{"formula": "cubic Sc2O3", "sg": "Ia-3, No. 206", "case": "pair made of substitutional N on the O site and substitutional Zr on the Sc site", "xc": "HSE06 hybrid DFT", "remark": "N_O–Zr_Sc(+5) has rearranged away from the named sites; N_O–Zr_Sc(+5) may not be converged; shallow levels aren't counted", "highest stable charge [e]": 5}
{"formula": "monoclinic HfO2", "sg": "P2_1/c, No. 14", "case": "pair made of substitutional Lu on the Hf site and substitutional Lu on the Hf site", "xc": "HSE06 hybrid DFT", "remark": "the host may rearrange around Lu_Hf–Lu_Hf(+1); a lower state of Lu_Hf–Lu_Hf(+1) may be missing; shallow levels aren't counted", "highest stable charge [e]": 1}
{"formula": "m-ZrO2", "case": "pair made of substitutional Ge on the Zr site and a Zr vacancy", "xc": "HSE06 hybrid DFT", "remark": "the host may rearrange around Ge_Zr–v_Zr(0); shallow levels aren't counted", "highest stable charge [e]": 0}
{"formula": "alpha-Al2O3", "case": "pair made of substitutional C on the Al site and substitutional N on the O site", "xc": "HSE06 hybrid DFT", "remark": "C_Al–N_O(+4) has rearranged away from the named sites; shallow levels aren't counted", "highest stable charge [e]": 4}
{"formula": "InGaZnO4", "sg": "P2/m", "case": "N on O's site, an ordered alloy", "xc": "HSE06 hybrid DFT", "remark": "N_O(+5) may not be converged; shallow levels aren't counted", "highest stable charge [e]": 5}
{"formula": "cassiterite (SnO2)", "case": "pair made of substitutional Al on the Sn site and substitutional Ta on the Sn site", "xc": "HSE06 hybrid DFT", "remark": "shallow levels aren't counted", "highest stable charge [e]": 1, "lowest stable charge [e]": 0}
{"formula": "w-AlN", "case": "pair made of substitutional Ca on the Al site and substitutional Si on the Al site", "xc": "HSE06 hybrid DFT", "remark": "shallow levels aren't counted", "highest stable charge [e]": 2, "lowest stable charge [e]": 0}
{"formula": "diamond cubic Si", "case": "pair made of substitutional As and a N interstitial", "xc": "HSE06 hybrid DFT", "remark": "shallow levels aren't counted", "highest stable charge [e]": 2, "lowest stable charge [e]": 0}
{"formula": "low quartz (SiO2)", "case": "pair made of substitutional C on the Si site and a Si vacancy", "xc": "HSE06 hybrid DFT", "remark": "C_Si–v_Si(0) may not be converged; C_Si–v_Si can rearrange into a lower defect; shallow levels aren't counted", "highest stable charge [e]": 0}
{"formula": "4H-SiC", "case": "pair made of substitutional B on the Si site and substitutional Mg on the Si site", "xc": "HSE06 hybrid DFT", "remark": "B_Si–Mg_Si can rearrange into a lower defect; shallow levels aren't counted", "highest stable charge [e]": 1, "lowest stable charge [e]": -3}
{"formula": "ZrSiO4", "sg": "I41/amd", "case": "vacancy of O next to a vacancy of Si", "xc": "HSE06 hybrid DFT", "remark": "v_O–v_Si(+2) can rearrange into a lower defect; the host may rearrange around v_O–v_Si(+2); v_O–v_Si can rearrange into a lower defect; shallow levels aren't counted", "highest stable charge [e]": 2}
{"formula": "wurtzite BeO", "sg": "P6_3mc, No. 186", "case": "pair made of substitutional B on the Be site and substitutional F on the O site", "xc": "HSE06 hybrid DFT", "remark": "B_Be–F_O can rearrange into a lower defect; shallow levels aren't counted", "highest stable charge [e]": 2}